DFT results

When Ti<sub>2</sub>MnFePt<sub>2</sub>Al<sub>2</sub> (space group P-4m2, no. 115) is calculated with PBEsol+DMFT, the γ is 30.360 mJ/(mol K²).
When MnCo<sub>4</sub> (space group I4/m, no. 87) is calculated with PBEsol+DMFT, the γ is 51.85 mJ/(mol K²).
We ran PBEsol+DMFT on ZrCoSi<sub>2</sub> (space group R-3m, no. 166) and found that its γ is 6.208 mJ/(mol K²).
When V<sub>2</sub>PdAuS<sub>4</sub> (space group P312, no. 149) (-0.5% uniaxial strain along [0001]) is calculated with PBEsol+DMFT, the γ is 14.672 mJ/(mol K²).